First-principles data

We ran PBEsol on SiSn (R3m) and found that its unit-cell volume (hexagonal axes) is 1131 Å³ and its number of formula units Z is 21.